Computed values

- tetragonal yttrium scandium gallium nitride YSc3GaN5 (space group I4mm, #107): MACE-MPA-0 (machine-learned potential) volume of the unit cell 240.5 Å³, number of formula units Z 2
- rhombohedral Sn5SiC4 (space group R3m, #160): r²SCAN+rVV10 volume of the unit cell (hexagonal axes, 30 atoms) 512.5 Å³
- PrMn2As3O12 (space group P3): r²SCAN volume of the unit cell (36 atoms) 405.0 Å³
- Gd2CCl (space group R-3m): r²SCAN volume of the unit cell (hexagonal axes) 243.4 Å³, number of formula units Z 3
- monoclinic thallium lead sulfide Tl2Pb2S3 (space group C2/m, #12): GGA-PBEsol volume of the unit cell (Z = 2) 380.9 Å³
- triclinic lithium germanide Li9Ge2 (space group P-1, #2): r²SCAN volume of the unit cell (11 atoms) 173.8 Å³
- rhombohedral magnesium zinc oxide MgZnO2 (space group R-3m, #166): SevenNet-l3i5 (machine-learned potential) volume of the unit cell (hexagonal axes) 119.0 Å³, number of formula units Z 3
- BaSr8Ca2 (space group C2/m): r²SCAN volume of the unit cell (Z = 2) 1240 Å³
- monoclinic aluminum indium gallium arsenide AlInGaAs3 (space group Cc, #9): MACE-MPA-0 (machine-learned potential) volume of the unit cell (Z = 4) 610.6 Å³
- M'-type yttrium tantalate: MACE-MPA-0+D3(BJ) (machine-learned potential) volume of the unit cell (12 atoms) 149.3 Å³, volume per atom 12.44 Å³
- cubic FeCo intermetallic (space group Fd-3m, #227): r²SCAN volume of the unit cell 181.6 Å³, number of formula units Z 8
- tetragonal PtCd8 intermetallic (space group I4/mmm, #139): optPBE-vdW volume of the unit cell (Z = 2) 383.7 Å³
- rhombohedral CaGeTe2 (space group R-3m, #166): r²SCAN volume of the unit cell (hexagonal axes, 12 atoms) 359.8 Å³
- rhombohedral cadmium hafnate (CdHfO3) (space group R32, #155): SevenNet-l3i5 (machine-learned potential) volume of the unit cell (hexagonal axes, 30 atoms) 406.0 Å³, volume per atom 13.53 Å³
- triclinic AlAuBrI3 (space group P1, #1): rVV10 volume of the unit cell (6 atoms) 220.7 Å³
- hexagonal vanadium diselenide (VSe2) (space group P63/mmc, #194): optB88-vdW volume of the unit cell (Z = 4) 245.4 Å³
- CaPb4S5 (space group Immm): GGA-PBEsol volume of the unit cell 502.9 Å³, number of atoms in the cell 20
- tetragonal NbTa7 intermetallic (space group P4/mmm, #123): GGA-PBEsol volume of the unit cell 141.2 Å³, number of atoms in the cell 8
- orthorhombic Ba2Pd2Zn intermetallic (space group Immm, #71): r²SCAN volume of the unit cell (Z = 2) 266.8 Å³
- tetragonal ytterbium iron aluminum silicide Yb5Fe4Al17Si6 (space group P4/mmm, #123): r²SCAN volume of the unit cell (Z = 1) 519.0 Å³
- triclinic C4F4S3 (space group P-1, #2): HSE06+D3(BJ) volume of the unit cell 362.6 Å³, number of atoms in the cell 22
- cubic Rh2SnPb3 intermetallic (space group Pn-3m, #224): r²SCAN-L volume of the unit cell (Z = 2) 288.4 Å³, volume per atom 24.04 Å³
- trigonal lead germanide Pb5Ge11 (space group P3m1, #156): PET-OMat-S (machine-learned potential) volume of the unit cell (Z = 1) 477.6 Å³
- orthorhombic MnIr5 intermetallic (space group Cmmm, #65): r²SCAN volume of the unit cell (Z = 2) 168.4 Å³